Calculated properties

formula  symmetry  method  remark  result
Sb2MnFeO6  R3  DFT (r2SCAN)  another spin order may be lower  total magnetic moment per formula unit 1.0 μB
Ti2V2SSe7  P3m1  HSE06+D3(BJ)  another spin order may be lower  magnetic moment per formula unit 2.00 μB
Li2MnCl4  Cmmm  DFT (PBEsol)  other calculations of this phase find no net moment  magnetic moment 5.00 μB/formula unit
Bi7Ga2O11  Aem2  r2SCAN+rVV10  -  magnetic moment per formula unit 0.00 μB